{"compound": "Nb2RaCs2O7", "space_group": "#12", "method": "r²SCAN", "Vzz at the Nb nucleus [×10²¹ V/m²]": -11.2, "asymmetry parameter η of the Nb EFG tensor": 0.20, "absolute value of eQV_zz/h at the niobium nucleus [MHz]": 86.9, "position of the highest-frequency peak in the niobium NQR spectrum [MHz]": 14.4}
{"compound": "Ru2LaSrO6", "space_group": "#31", "method": "r²SCAN", "Vzz at the Sr nucleus [×10²¹ V/m²]": -4.32, "asymmetry parameter η of the Sr EFG tensor": 0.90, "absolute value of eQV_zz/h at the strontium nucleus [MHz]": 31.8, "position of the highest-frequency peak in the strontium NQR spectrum [MHz]": 4.94, "Vzz at the La nucleus [×10²¹ V/m²]": -9.77, "asymmetry parameter η of the La EFG tensor": 0.76}
{"compound": "SnNiPt2", "space_group": "#139", "method": "r²SCAN", "Vzz at the Ni nucleus [×10²¹ V/m²]": -2.62, "asymmetry parameter η of the Ni EFG tensor": 0.00, "absolute value of eQV_zz/h at the nickel nucleus [MHz]": 10.3, "position of the highest-frequency peak in the nickel NQR spectrum [MHz]": 5.13, "Vzz at the Sn nucleus [×10²¹ V/m²]": -2.88, "asymmetry parameter η of the Sn EFG tensor": 0.00}
{"compound": "Al9FeLa", "space_group": "#194", "method": "r²SCAN", "Vzz at the La nucleus [×10²¹ V/m²]": -4.46, "asymmetry parameter η of the La EFG tensor": 0.00, "absolute value of eQV_zz/h at the lanthanum nucleus [MHz]": 22.2, "position of the highest-frequency peak in the lanthanum NQR spectrum [MHz]": 4.76, "Vzz at the Fe nucleus [×10²¹ V/m²]": -1.92, "asymmetry parameter η of the Fe EFG tensor": 0.00}
{"compound": "ZrNiTe2", "space_group": "#64", "method": "r2SCAN+rVV10", "Vzz at the Ni nucleus [×10²¹ V/m²]": 0.76, "asymmetry parameter η of the Ni EFG tensor": 0.73, "absolute value of eQV_zz/h at the nickel nucleus [MHz]": 2.97, "position of the highest-frequency peak in the nickel NQR spectrum [MHz]": 1.61, "Vzz at the Zr nucleus [×10²¹ V/m²]": 8.21, "asymmetry parameter η of the Zr EFG tensor": 0.46}
{"compound": "CsSnBO3", "space_group": "P213", "method": "r²SCAN", "Vzz at the B nucleus [×10²¹ V/m²]": 2.59, "asymmetry parameter η of the B EFG tensor": 0.00, "absolute value of eQV_zz/h at the boron nucleus [MHz]": 2.54, "position of the highest-frequency peak in the boron NQR spectrum [MHz]": 1.27, "Vzz at the O nucleus [×10²¹ V/m²]": 5.82, "asymmetry parameter η of the O EFG tensor": 0.38}
{"compound": "In12AgLa4", "space_group": "#229", "method": "r²SCAN", "Vzz at the La nucleus [×10²¹ V/m²]": 5.78, "asymmetry parameter η of the La EFG tensor": 0.00, "absolute value of eQV_zz/h at the lanthanum nucleus [MHz]": 28.8, "position of the highest-frequency peak in the lanthanum NQR spectrum [MHz]": 6.17, "Vzz at the Ag nucleus [×10²¹ V/m²]": 0.00}
{"compound": "RuBiSbO6", "space_group": "#163", "method": "r²SCAN", "Vzz at the Bi nucleus [×10²¹ V/m²]": -9.81, "asymmetry parameter η of the Bi EFG tensor": 0.00, "absolute value of eQV_zz/h at the bismuth nucleus [MHz]": 100, "position of the highest-frequency peak in the bismuth NQR spectrum [MHz]": 16.7, "Vzz at the Ru nucleus [×10²¹ V/m²]": -18.2, "asymmetry parameter η of the Ru EFG tensor": 0.00}
{"compound": "Al2ZnIr2MnTi2", "space_group": "#115", "method": "r²SCAN", "Vzz at the Al nucleus [×10²¹ V/m²]": -0.86, "asymmetry parameter η of the Al EFG tensor": 0.54, "absolute value of eQV_zz/h at the aluminum nucleus [MHz]": 3.04, "position of the highest-frequency peak in the aluminum NQR spectrum [MHz]": 0.866}
{"compound": "MgAgSb", "space_group": "I-4c2", "method": "r²SCAN", "Vzz at the Mg nucleus [×10²¹ V/m²]": -0.43, "asymmetry parameter η of the Mg EFG tensor": 0.48, "absolute value of eQV_zz/h at the magnesium nucleus [MHz]": 2.05, "position of the highest-frequency peak in the magnesium NQR spectrum [MHz]": 0.589, "Vzz at the Sb nucleus [×10²¹ V/m²]": 6.81, "asymmetry parameter η of the Sb EFG tensor": 0.20}
{"compound": "MgYLa", "space_group": "#107", "method": "r²SCAN", "Vzz at the Mg nucleus [×10²¹ V/m²]": -0.12, "asymmetry parameter η of the Mg EFG tensor": 0.00, "absolute value of eQV_zz/h at the magnesium nucleus [MHz]": 0.601, "position of the highest-frequency peak in the magnesium NQR spectrum [MHz]": 0.180}
{"compound": "MnTl2Te3O12", "space_group": "#166", "method": "r²SCAN", "Vzz at the Tl nucleus [×10²¹ V/m²]": 0.60, "asymmetry parameter η of the Tl EFG tensor": 0.00, "Vzz at the Mn nucleus [×10²¹ V/m²]": 1.48, "asymmetry parameter η of the Mn EFG tensor": 0.00, "absolute value of eQV_zz/h at the manganese nucleus [MHz]": 11.8, "position of the highest-frequency peak in the manganese NQR spectrum [MHz]": 3.55}
{"compound": "AgK2CsI4", "space_group": "#63", "method": "r2SCAN+rVV10", "Vzz at the Cs nucleus [×10²¹ V/m²]": 0.15, "asymmetry parameter η of the Cs EFG tensor": 0.70, "absolute value of eQV_zz/h at the cesium nucleus [MHz]": 0.012, "position of the highest-frequency peak in the cesium NQR spectrum [MHz]": 0.003, "Vzz at the K nucleus [×10²¹ V/m²]": 0.55, "asymmetry parameter η of the K EFG tensor": 0.09}
{"compound": "SnPtSr2", "space_group": "#11", "method": "r²SCAN", "Vzz at the Sn nucleus [×10²¹ V/m²]": 6.75, "asymmetry parameter η of the Sn EFG tensor": 0.14}
{"compound": "Cu2Ca3Ge2P4", "space_group": "#164", "method": "r2SCAN+rVV10", "Vzz at the Cu nucleus [×10²¹ V/m²]": 12.6, "asymmetry parameter η of the Cu EFG tensor": 0.00, "absolute value of eQV_zz/h at the copper nucleus [MHz]": 66.8, "position of the highest-frequency peak in the copper NQR spectrum [MHz]": 33.4, "Vzz at the Ge nucleus [×10²¹ V/m²]": -4.03, "asymmetry parameter η of the Ge EFG tensor": 0.00}
{"compound": "LaCa2Si4", "space_group": "#71", "method": "r²SCAN", "Vzz at the Ca nucleus [×10²¹ V/m²]": 0.39, "asymmetry parameter η of the Ca EFG tensor": 0.61, "absolute value of eQV_zz/h at the calcium nucleus [MHz]": 0.381, "position of the highest-frequency peak in the calcium NQR spectrum [MHz]": 0.079, "Vzz at the La nucleus [×10²¹ V/m²]": -4.58, "asymmetry parameter η of the La EFG tensor": 0.51}
{"compound": "Al4IrRhLa2", "space_group": "#38", "method": "r²SCAN", "Vzz at the Rh nucleus [×10²¹ V/m²]": 13.7, "asymmetry parameter η of the Rh EFG tensor": 0.08}
{"compound": "BaPd2O4", "space_group": "I41/a", "method": "r²SCAN", "Vzz at the Ba nucleus [×10²¹ V/m²]": 2.56, "asymmetry parameter η of the Ba EFG tensor": 0.00, "absolute value of eQV_zz/h at the barium nucleus [MHz]": 14.6, "position of the highest-frequency peak in the barium NQR spectrum [MHz]": 7.31, "Vzz at the O nucleus [×10²¹ V/m²]": 6.88, "asymmetry parameter η of the O EFG tensor": 0.23}
{"compound": "HfSeS", "space_group": "#156", "method": "r2SCAN+rVV10", "Vzz at the Hf nucleus [×10²¹ V/m²]": -2.75, "asymmetry parameter η of the Hf EFG tensor": 0.00, "absolute value of eQV_zz/h at the hafnium nucleus [MHz]": 224, "position of the highest-frequency peak in the hafnium NQR spectrum [MHz]": 48.0, "Vzz at the Se nucleus [×10²¹ V/m²]": -1.02, "asymmetry parameter η of the Se EFG tensor": 0.00}
{"compound": "AlMoTi6", "space_group": "#166", "method": "r²SCAN", "Vzz at the Mo nucleus [×10²¹ V/m²]": 4.84, "asymmetry parameter η of the Mo EFG tensor": 0.00, "absolute value of eQV_zz/h at the molybdenum nucleus [MHz]": 2.57, "position of the highest-frequency peak in the molybdenum NQR spectrum [MHz]": 0.772, "Vzz at the Al nucleus [×10²¹ V/m²]": -0.02}
{"compound": "AcNpTiO6", "space_group": "P312", "method": "r2SCAN+U", "Vzz at the Ac nucleus [×10²¹ V/m²]": -10.2, "asymmetry parameter η of the Ac EFG tensor": 0.00, "Vzz at the Ti nucleus [×10²¹ V/m²]": 0.20, "asymmetry parameter η of the Ti EFG tensor": 0.00, "absolute value of eQV_zz/h at the titanium nucleus [MHz]": 1.22, "position of the highest-frequency peak in the titanium NQR spectrum [MHz]": 0.260}
{"compound": "Au3Pd4Y2", "space_group": "#12", "method": "r²SCAN", "Vzz at the Y nucleus [×10²¹ V/m²]": -2.36, "asymmetry parameter η of the Y EFG tensor": 0.95}
{"compound": "Ba2CuZrTe5", "space_group": "Cmc21", "method": "r2SCAN+rVV10", "Vzz at the Cu nucleus [×10²¹ V/m²]": 0.67, "asymmetry parameter η of the Cu EFG tensor": 0.76, "absolute value of eQV_zz/h at the copper nucleus [MHz]": 3.58, "position of the highest-frequency peak in the copper NQR spectrum [MHz]": 1.96, "Vzz at the Zr nucleus [×10²¹ V/m²]": -5.23, "asymmetry parameter η of the Zr EFG tensor": 0.07}
{"compound": "Nb2Ni9Ga", "space_group": "P4/mmm", "method": "r²SCAN", "Vzz at the Nb nucleus [×10²¹ V/m²]": 1.07, "asymmetry parameter η of the Nb EFG tensor": 0.00, "absolute value of eQV_zz/h at the niobium nucleus [MHz]": 8.29, "position of the highest-frequency peak in the niobium NQR spectrum [MHz]": 1.38, "Vzz at the Ga nucleus [×10²¹ V/m²]": 0.25, "asymmetry parameter η of the Ga EFG tensor": 0.00}